At the r2SCAN level, ScTi3Pd12 (space group Im-3m) shows a cell volume V of 478.4 Å³ and a number of atoms in the cell of 32.